DFT results

Task: estimate the r2SCAN+rVV10 result for CrO3 (Amm2).
Answer: me*[100] 0.91 mₑ, electron mass parallel to the b-axis 2.6 mₑ and electron effective mass along the c axis 6.7 mₑ

Q: What does r2SCAN+rVV10 give for Cs4OAt2 (I4/mmm)?
A: The electron mass m* in the basal (ab) plane is 0.31 mₑ and the electron effective mass along the c axis is 0.37 mₑ.

Q: What does r2SCAN+rVV10 give for C12H7FO3 (P-1)?
A: The electron mass 16° off the a-axis is 3.5 mₑ, the electron effective mass along a direction 25° from [110] is 5.3 mₑ and the electron effective mass along a direction 6° from [111] is 9.8 mₑ.

Task: estimate the r2SCAN+rVV10 result for C14H14N4O6 (P-1, No. 2).
Answer: electron effective mass along a direction 20° from [110] 2.4 mₑ, electron effective mass along a direction 18° from [1−10] 3.7 mₑ and effective electron mass at 2° to the ab-plane normal 27 mₑ